Computed values

Within MACE-MPA-0 (machine-learned potential), CaMg₂P₂ (I4/mmm, tetragonal) is found to have a unit-cell volume of 215.0 Å³, a number of formula units Z of 2 and a volume per atom of 21.50 Å³.
NiTeSe₅ (P1, triclinic) was studied in r2SCAN+rVV10, where its unit cell volume equals 508.4 Å³ and its number of atoms in the cell equals 21.